Calculated properties

formula; space group; method; calculated least direct gap [eV]
YCu7O12; Im-3, cubic; HSE06; 2.06